Simulation summary

We ran r²SCAN with HSE06 band edges on a Ba vacancy (V_Ba) in cubic Sr3BaF8 in No. 221 (remark: further charges may be stable) and found that its trap level E_t − E_v (2-/-) is 3.24 eV and its trap depth E_c − E_t (2-/-) is 5.39 eV.
When monoclinic SnZr4Te5 in No. 12 is calculated with r²SCAN+rVV10, the V_zz at the Sn nucleus is -1.49 ×10²¹ V/m² and the EFG asymmetry (Sn) is 0.15.
We ran r2SCAN meta-GGA on an orthorhombic Ta2Sr5O10(0 0 1) slab in No. 36 and found that its surface energy per unit area is 0.74 J/m².
We ran DFT (PBEsol) on monoclinic AlNaSe2 in No. 15 and found that its lowest optical-branch frequency at the BZ center (negative for an imaginary mode) is 65.41 1/cm.
When orthorhombic Ga10CuLa3 in No. 47 is calculated with r2SCAN meta-GGA, the absorption cross section per unit volume of a small sphere in water from 400 to 700 nm is 12 μm²/μm³ and the absorption cross section per unit volume of a small sphere in water from 700 to 1350 nm is 4.1 μm²/μm³.
We ran HSE06 hybrid DFT on tetragonal ZrCu4S4 in No. 121 and found that its calculated direct gap E_g^dir is 2.93 eV and its calculated energy gap including spin-orbit interaction is 2.75 eV.
When tetragonal Mo2TaB2 in No. 127 (biaxially strained by +2.4% in the (001) plane, cell otherwise fixed) is calculated with r2SCAN meta-GGA, the near-Fermi-level density of states (DOS, window half-width ≈ 0.2 eV) is 0.513 states/eV per atom and the mean in-plane stress σ_∥ (positive = tensile) is 15.54 GPa.
When triclinic V2Cu3Bi4O14 in No. 2 is calculated with r2SCAN meta-GGA, the electron m* (∥ c) is 7.8 m_0 and the conduction-band effective mass at 25° to the b direction is 31 m_0.
We ran r²SCAN + SOC on C12H18F4O6 in P21212 and found that its spin-orbit-induced spin splitting in the valence band is 1 meV and its conduction-band spin splitting Δ_c is 0.00 meV.
When monoclinic Nb2TaC2 in No. 15 (spin-orbit: if heavy) is calculated with Ziman's formula (on r²SCAN's electron-phonon coupling, with PBEsol's spin-orbit correction), the d ln ρ_e-ph/dT at T = 300 K (r2SCAN, SOC-corrected where applicable) is 0.416 % per K.
We ran r²SCAN+rVV10 on monoclinic HgKBrF2 in No. 11 and found that its 2p orbital population per F atom (occupied states) is 5.8 and its occupied F 2p band center relative to the valence band maximum is -1.91 eV.
When SnO(001) with a PtSn2(111) overlayer is calculated with r²SCAN+rVV10, the closest atomic contact across the interface is 3.11 Å and the potential step due to the interface dipole is 0.27 eV.